Simulation summary

| formula | symmetry | experiment | method | electronic contribution to the dielectric constant from r2SCAN |
|---|---|---|---|---|
| orthorhombic Sr3Sc2O5I2 | Cmcm, No. 63 | - | DFT-r2SCAN | 4.00 |
| orthorhombic Ga3SbP2 | Imm2, No. 44 | - | DFT-r2SCAN | 11.30 |
| rhombohedral CsIBr2 (cesium dibromoiodide) | R-3m, No. 166 | - | DFT-r2SCAN | 3.73 |
| Li2Zn2Ga3P5 | I-4m2 | - | DFT-r2SCAN | 9.57 |
| trigonal CsAu3S2 | P-3m1, No. 164 | - | DFT-r2SCAN | 5.58 |
| Rb2SeI2Cl4 | I4/m | - | DFT-r2SCAN | 4.53 |
| chalcopyrite copper gallium sulfide | - | electronic permittivity 6.15 (chalcopyrite) | DFT-r2SCAN | 7.31 |
| monoclinic RbCO2Cl | C2/m, No. 12 | - | DFT-r2SCAN | 1.92 |